Calculated properties

Li12Cu5Cl9 [Amm2, orthorhombic], wavelength: 729, thickness: 10 | r²SCAN | colour coordinate a*: 2 | b* value: 27 | chroma: 27 | solar-weighted absorptance of a planar surface: 58 % | luminous transmittance in daylight (10 nm film): 62 % | hyperbolic window width ΔE: 1.44 eV
Li16In2S7 [I4/mmm, tetragonal], wavelength: 633, thickness: 10 | r²SCAN | colour coordinate a*: 14 | b* value: 27 | chroma: 30 | solar-weighted absorptance of a planar surface: 64 % | luminous transmittance in daylight (10 nm film): 84 % | hyperbolic window width ΔE: 0.95 eV
PdBeSi [F-43m, cubic], wavelength: 532, thickness: 10 | PBEsol | colour coordinate a*: -6 | b* value: 20 | chroma: 21 | solar-weighted absorptance of a planar surface: 15 % | luminous transmittance in daylight (10 nm film): 59 % | hyperbolic window width ΔE: 0.00 eV
HgNbS2 [P-6m2, hexagonal], wavelength: 633, thickness: 10 | r²SCAN | colour coordinate a*: 1 | b* value: -10 | chroma: 10 | solar-weighted absorptance of a planar surface: 61 % | luminous transmittance in daylight (10 nm film): 56 % | hyperbolic window width ΔE: 0.00 eV
BaTaO3 [Pm-3m], wavelength: 496, thickness: 200 | r²SCAN | colour coordinate a*: 4 | b* value: 49 | chroma: 49 | solar-weighted absorptance of a planar surface: 39 % | luminous transmittance in daylight (200 nm film): 4 % | hyperbolic window width ΔE: 0.00 eV